Computed values

Pb3CdTeS3 (space group Pmmm) by DFT-r2SCAN -> average distance d_avg from Te to the 6 nearest atoms 3.125 Å